LaCrSbO₆ (Cc) / Boltzmann equation in r2SCAN+U / proportion of κ_lat due to intermode phonon tunnelling at 300 K (Boltzmann transport, r²SCAN+U): 7.83 % / mean relative phonon linewidth at 300 K (r2SCAN+U): 1.8 %